Computed values

| Formula | Space group | Functional | Result |
|---|---|---|---|
| SrIrGa2 | R-3m | DFT-r2SCAN | unscreened plasma energy of free electrons 4.76 eV; least unscreened plasma energy over polarisations 1.55 eV; lowest plasmon 13.34 eV; plasmonic quality −ε1/ε2 at 633 nm 0.56; sunlight absorbed by an opaque piece 44 %; daylight through a 10 nm film 37 % |
| Ba2CeCu4O8 | Cmmm | DFT-r2SCAN | shear modulus 52 GPa; Young's modulus 136 GPa |